At the PBEsol level, Ta2SnTe4 (Imm2) shows a volume of the conventional unit cell of 382.8 Å³, a number of atoms in the cell of 14 and a volume per atom of 27.35 Å³.
According to r2SCAN+rVV10, wulfenite (PbMoO4) has a volume of the unit cell of 352.6 Å³, a number of formula units Z of 4 and a volume per atom of 14.69 Å³.
According to LDA, Ta8Al2SiGe (No. 89) has a volume of the conventional unit cell of 193.1 Å³ and a number of atoms in the cell of 12.
At the HSE12 level, RbNa4CuO2Se (No. 123) shows a cell volume of 196.2 Å³, a number of formula units Z of 1 and a volume per atom of 21.79 Å³.
According to r2SCAN, Nb2MoO6 (No. 86) has a cell volume of 841.7 Å³ and a number of atoms in the cell of 72.
At the r2SCAN+D3(BJ) level, InTeI (No. 14) shows a volume of the unit cell (Z = 4) of 438.1 Å³.
According to PBE0, 3R-CuInO2 has a volume of the unit cell (hexagonal axes, Z = 3) of 164.4 Å³.
At the LDA level, LaI (No. 194) shows a unit cell volume of 122.1 Å³ and a number of atoms in the cell of 4.
At the r2SCAN+rVV10 level, CsPbBr3 (No. 63) shows a cell volume of 744.8 Å³ and a number of formula units Z of 4.
At the r2SCAN level, Sr2Bi2O5 (No. 46) shows a cell volume of 643.0 Å³ and a number of atoms in the cell of 36.
According to PBEsol, ScHfTi (No. 194) has a volume of the unit cell (Z = 2) of 119.8 Å³.
At the HSE06 level, Zn5Al18O32 (R3m) shows a cell volume V (hexagonal axes) of 1564 Å³ and a number of formula units Z of 3.
According to PET-MAD-S 1.6 (machine-learned potential), InAl2Ga2As5 (No. 44) has a unit cell volume of 477.6 Å³ and a number of formula units Z of 2.
At the SevenNet-l3i5 (machine-learned potential) level, Mg4S2SeTe (I-42m) shows a cell volume of 424.2 Å³, a number of formula units Z of 2 and a volume per atom of 26.52 Å³.
At the SCAN level, WMnMoAl (F-43m) shows a unit cell volume (Z = 4) of 234.3 Å³.
At the HSE06 level, Ag2In2SeSTe2 (No. 1) shows a unit-cell volume of 240.9 Å³ and a number of formula units Z of 1.